Computed values

[r2SCAN+rVV10 shifted to the HSE06 gap] Hg₂In₂ZrCl₆ in C2/m: calculated onset–gap separation (E_onset − E_gap) = 0.29 eV, optical absorption edge at 10 μm⁻¹ (direct transitions only) = 2.16 eV, ideal PCE at 0.5 μm absorber thickness (direct transitions only) = 25.1 %
[r2SCAN shifted to the HSE06 gap] Li₂LaYSe₄ in P2/m: calculated onset–gap separation (E_onset − E_gap) = 0.82 eV, optical absorption edge at 10 μm⁻¹ (direct transitions only) = 3.32 eV, α_dir(589 nm) = 0.00 per μm, ideal PCE at 0.5 μm absorber thickness (direct transitions only) = 2.5 %
[r2SCAN shifted to the HSE06 gap] Li2Pb3PuS6 in C2/m: calculated onset–gap separation (E_onset − E_gap) = 0.25 eV, optical absorption edge at 10 μm⁻¹ (direct transitions only) = 2.01 eV, α_dir(589 nm) = 13 per μm, ideal PCE at 0.5 μm absorber thickness (direct transitions only) = 25.9 %
[r2SCAN+rVV10 shifted to the HSE06 gap] Ba₂SrSnSe₄ in P2/m: calculated onset–gap separation (E_onset − E_gap) = 0.21 eV, optical absorption edge at 10 μm⁻¹ (direct transitions only) = 3.07 eV, α_dir(589 nm) = 0.00 per μm, ideal PCE at 0.5 μm absorber thickness (direct transitions only) = 10.5 %
[r2SCAN+rVV10 shifted to the HSE06 gap] LuTeI in P3m1: calculated onset–gap separation (E_onset − E_gap) = 0.75 eV, optical absorption edge at 10 μm⁻¹ (direct transitions only) = 3.29 eV, α_dir(589 nm) = 0.00 per μm, ideal PCE at 0.5 μm absorber thickness (direct transitions only) = 1.7 %
[r2SCAN+U shifted to the HSE06 gap] Cs₇Fe₂O₈ in P2₁/c: calculated onset–gap separation (E_onset − E_gap) = 0.01 eV, optical absorption edge at 10 μm⁻¹ (direct transitions only) = 2.30 eV, α_dir(589 nm) = 0.21 per μm, ideal PCE at 0.5 μm absorber thickness (direct transitions only) = 24.6 %
[r2SCAN+rVV10 shifted to the HSE06 gap] Sn2SiSe4 in P21/c: calculated onset–gap separation (E_onset − E_gap) = 0.33 eV, optical absorption edge at 10 μm⁻¹ (direct transitions only) = 2.55 eV, α_dir(589 nm) = 0.75 per μm, ideal PCE at 0.5 μm absorber thickness (direct transitions only) = 16.9 %
[r2SCAN+U shifted to the HSE06 gap] BaAgNiF₆ in C2: calculated onset–gap separation (E_onset − E_gap) = 0.09 eV, optical absorption edge at 10 μm⁻¹ (direct transitions only) = 2.90 eV, α_dir(589 nm) = 0.00 per μm, ideal PCE at 0.5 μm absorber thickness (direct transitions only) = 7.5 %
[r2SCAN+rVV10 shifted to the HSE06 gap] HgZnI2 in Cmme: calculated onset–gap separation (E_onset − E_gap) = 0.89 eV, optical absorption edge at 10 μm⁻¹ (direct transitions only) = 3.65 eV, α_dir(589 nm) = 0.00 per μm, ideal PCE at 0.5 μm absorber thickness (direct transitions only) = 1.3 %
[r2SCAN shifted to the HSE06 gap] SrScOsO₆ in P312: calculated onset–gap separation (E_onset − E_gap) = 0.15 eV, optical absorption edge at 10 μm⁻¹ (direct transitions only) = 1.41 eV, α_dir(589 nm) = 0.00 per μm, ideal PCE at 0.5 μm absorber thickness (direct transitions only) = 17.8 %
[r2SCAN+rVV10 shifted to the HSE06 gap] Cs2CoNbS4 in P-1: calculated onset–gap separation (E_onset − E_gap) = 0.07 eV, α_dir(589 nm) = 0.00 per μm, ideal PCE at 0.5 μm absorber thickness (direct transitions only) = 10.4 %
[r2SCAN shifted to the HSE06 gap] GaMo₄Se₈ in R3m: calculated onset–gap separation (E_onset − E_gap) = 0.10 eV, optical absorption edge at 10 μm⁻¹ (direct transitions only) = 1.96 eV, α_dir(589 nm) = 4.2 per μm, ideal PCE at 0.5 μm absorber thickness (direct transitions only) = 21.6 %
[r2SCAN+rVV10 shifted to the HSE06 gap] Rb₂AgNbSe₄ in Fddd: calculated onset–gap separation (E_onset − E_gap) = 0.13 eV, optical absorption edge at 10 μm⁻¹ (direct transitions only) = 2.98 eV, α_dir(589 nm) = 0.00 per μm, ideal PCE at 0.5 μm absorber thickness (direct transitions only) = 8.1 %
[r2SCAN+rVV10 shifted to the HSE06 gap] Ag2Hg3US6 in C2/m: calculated onset–gap separation (E_onset − E_gap) = 0.16 eV, optical absorption edge at 10 μm⁻¹ (direct transitions only) = 1.76 eV, α_dir(589 nm) = 31 per μm, ideal PCE at 0.5 μm absorber thickness (direct transitions only) = 28.7 %
[r2SCAN+rVV10 shifted to the HSE06 gap] indium sesquitelluride in Cm: calculated onset–gap separation (E_onset − E_gap) = 0.62 eV, optical absorption edge at 10 μm⁻¹ (direct transitions only) = 1.77 eV, ideal PCE at 0.5 μm absorber thickness (direct transitions only) = 13.8 %
[r2SCAN+rVV10 shifted to the HSE06 gap] RaFe₂Se₄ in I4/m: calculated onset–gap separation (E_onset − E_gap) = 0.34 eV, optical absorption edge at 10 μm⁻¹ (direct transitions only) = 2.26 eV, α_dir(589 nm) = 0.00 per μm, ideal PCE at 0.5 μm absorber thickness (direct transitions only) = 14.8 %